{"compound": "monoclinic Ge2SnO4", "space_group": "C2/m", "method": "MACE-MPA-0 (machine-learned potential)", "compression modulus [GPa]": 58}